Calculated properties

compound  space group  case  theory  remark  result
NaAm3TaO6  R-3c, no. 167  -  DFT (r2SCAN)  -  maximum local spin magnetic moment μ_spin within a sphere 6.03 Bohr magnetons; energy difference E_non-AM − EAM between the most stable non-altermagnetic and altermagnetic orders -12 meV per magnetic atom
ordered Cd0.5Zn0.5Al2O4  R3m, no. 160  -  DFT (r2SCAN)  without LO-TO splitting  top zone-centre optical mode 847 cm^-1
hcp Al  -  -  DFT (r2SCAN)  -  mean on-site force constant Φii of Al 86 N/m
ordered In0.6Al0.4Sb  I-4m2, no. 119  neutral vacant Sb site (next to 2 Al and 2 In), 30-atom simulation cell  DFT (r2SCAN)  doubtful: the moment doesn't fit the electron count, so bands are partly filled on this k-mesh  net spin magnetic moment per cell 0.687 Bohr magnetons; maximum spin magnetic moment on a single atom 0.084 Bohr magnetons
Hg2PaCl5  I4/mmm  -  r²SCAN+rVV10  -  interband part of Im ε(ω) at a photon energy of 0.5 eV 1.7; interband part of Im ε(ω) at a photon energy of 0.75 eV 0.25; interband part of Im ε(ω) at a photon energy of 1 eV 0.08; interband part of Im ε(ω) at a photon energy of 1.25 eV 0.05; interband part of Im ε(ω) at a photon energy of 1.5 eV 0.09; interband part of Im ε(ω) at a photon energy of 2 eV 0.08
Cu2HgTiS4  I-42m, no. 121  -  r²SCAN+rVV10  -  calculated energy gap 0.49 eV
FrAgGeF6  P312, no. 149  -  DFT (r2SCAN)  -  avg. Bader vol. (Fr) 42.9 Å^3; avg. Bader vol. (Ag) 22.2 Å^3; avg. Bader vol. (Ge) 5.5 Å^3; avg. Bader vol. (F) 16.0 Å^3
Ag3Sn  P-6m2, no. 187  -  DFT (r2SCAN)  -  unscreened Drude ħω_p 8.68 eV; lowest bare plasma energy over all polarisations 7.74 eV; lowest plasmon frequency 9.43 eV; −Re(ε)/Im(ε) at a wavelength of 633 nm 2.3; solar absorptance αs (opaque) 15 %; light transmittance τv of a 10 nm layer 31 %
ZrWRe2N6  Amm2, no. 38  temperature: 300  hybrid DFT (HSE06)  -  lattice part of the thermal conductivity parallel to c at room temperature (Boltzmann transport theory, HSE06 hybrid DFT) 80.25 W/m·K
GaVO4  Cmcm  -  PBEsol+U  -  calculated energy gap 3.19 eV
PtAl  P2/m, no. 10  -  SG4  -  volume per atom 14.3 A^3/atom
GdMnRuSi2  I-4m2, no. 119  at the lattice parameters of GdMnRuGe2  DFT (PBEsol)  -  mean nearest-neighbour distance 2.554 Å; Si-site bond length averaged over the 5 nearest neighbours 2.451 Å